compound  space group  system  functional  remark  result
LuScTaNbO8  P2  ε_biax = +1.5% in the (010) plane  DFT-PBE  -  hole conductivity effective mass (directional harmonic mean) 2.277 mₑ; E(ε) − E(0) 5.187 meV per atom; avg. in-plane stress (+ = tension) 4.568 GPa
Na2Sb2TeSe3  Pm  -  PW91  doubtful  hole conductivity effective mass (directional harmonic mean) 0.658 mₑ
MgHgS2  P-4m2  -1% uniaxial strain along [001]  RPBE+SOC  -  hole conductivity effective mass (directional harmonic mean) 0.408 mₑ
beta-lead fluoride  -  -  RPBE  doubtful  hole conductivity effective mass (directional harmonic mean) 2.646 mₑ
antifluorite Rb2Se  Fm-3m  -1.2% biaxial strain in the (001) plane  DFT-PBE  doubtful  hole conductivity effective mass (directional harmonic mean) 2.497 mₑ
antifluorite lithium selenide  -  under 2 GPa pressure  DFT-PBEsol  -  hole conductivity effective mass (directional harmonic mean) 0.547 mₑ
antifluorite sodium oxide  -  under 5 GPa pressure  WC  doubtful  hole conductivity effective mass (directional harmonic mean) 4.777 mₑ
CuAu-I GaAlAs2  -  -  AM05  -  hole conductivity effective mass (directional harmonic mean) 0.159 mₑ
In2AlN3  I-4m2  -  DFT-PBE  -  hole conductivity effective mass (directional harmonic mean) 0.204 mₑ
yttrium thiophosphate  I-4  -  DFT-PBEsol  -  hole conductivity effective mass (directional harmonic mean) 0.568 mₑ; Hill shear modulus 17.02 GPa; Hill Young's modulus EH 43.01 GPa; elastic stiffness c11 67.65 GPa; elastic stiffness c12 15.00 GPa
lanthanum scandate  P-6m2  -  MS2  -  hole conductivity effective mass (directional harmonic mean) 1.544 mₑ
Sn4SSe3  Pm  -  DFT (LDA)  -  hole conductivity effective mass (directional harmonic mean) 0.353 mₑ
GaAlAsSb  P3m1  -2% biaxial strain in the (0001) plane  SCAN  -  hole conductivity effective mass (directional harmonic mean) 0.160 mₑ
HfPtS4  P2/m  -  DFT (LDA)  -  hole conductivity effective mass (directional harmonic mean) 0.551 mₑ
cubic perovskite cesium calcium fluoride  -  -  DFT-r2SCAN  doubtful  hole conductivity effective mass (directional harmonic mean) 3.597 mₑ
hafnium germanate  P-4m2  -  revPBE  doubtful  hole conductivity effective mass (directional harmonic mean) 1.594 mₑ